compound	space group	system	functional	remark	result
Ta2NiSe7	C2/m	electrons	r2SCAN + SOC	The undoped crystal's own electrons and holes change the coefficient by 10 μV/K or more up to 10²⁰ per cm³ at 300 K, up to 10²⁰ at 600 K and up to 10²¹ at 900 K, and the second set's often at heavier doping and lower temperature too. Those values, of which some even have their sign reversed, hang on the overlap, and on giving electrons and holes the same relaxation time. r2SCAN can close a real gap. HSE06 gives these bands no gap	thermopower at 600 K for a doping level of 1e+18 cm⁻³ 1 μV K⁻¹; thermopower at 600 K for a doping level of 1e+19 cm⁻³ 0 μV K⁻¹; thermopower at 600 K for a doping level of 1e+20 cm⁻³ -3 μV K⁻¹; thermopower at 600 K for a doping level of 1e+21 cm⁻³ -34 μV K⁻¹
C₈H₈Cl₂N₄Zn	Ccce, No. 68	electrons as charge carriers	r2SCAN + SOC	-	thermopower at 600 K for a doping level of 1e+18 cm⁻³ -732 μV K⁻¹; thermopower at 600 K for a doping level of 1e+19 cm⁻³ -534 μV K⁻¹; thermopower at 600 K for a doping level of 1e+20 cm⁻³ -336 μV K⁻¹; thermopower at 600 K for a doping level of 1e+21 cm⁻³ -141 μV K⁻¹
Bi1 P1 Sn1 Sr2	P2₁/m, No. 11	electrons as charge carriers	r2SCAN + SOC	The undoped crystal's own electrons and holes change the coefficient by 10 μV/K or more up to 10¹⁸ per cm³ at 600 K and up to 10¹⁹ at 900 K, and the second set's often at heavier doping and lower temperature too. Those values hang on the gap, and on giving electrons and holes the same relaxation time. r2SCAN usually makes a gap too narrow. HSE06 gives these bands a gap of 0.40 eV	thermopower at 600 K for a doping level of 1e+18 cm⁻³ -273 μV K⁻¹; thermopower at 600 K for a doping level of 1e+19 cm⁻³ -208 μV K⁻¹; thermopower at 600 K for a doping level of 1e+20 cm⁻³ -83 μV K⁻¹
HgGeSe	P3m1	electrons	r2SCAN + SOC	The undoped crystal's own electrons and holes change the coefficient by 10 μV/K or more up to 10¹⁹ per cm³ at 300 K, up to 10¹⁹ at 600 K and up to 10²⁰ at 900 K, and the second set's often at heavier doping and lower temperature too. Those values hang on the gap, and on giving electrons and holes the same relaxation time. r2SCAN usually makes a gap too narrow. HSE06 gives these bands a gap of 0.20 eV	thermopower at 600 K for a doping level of 1e+18 cm⁻³ -49 μV K⁻¹; thermopower at 600 K for a doping level of 1e+19 cm⁻³ -103 μV K⁻¹; thermopower at 600 K for a doping level of 1e+20 cm⁻³ -150 μV K⁻¹; thermopower at 600 K for a doping level of 1e+21 cm⁻³ -60 μV K⁻¹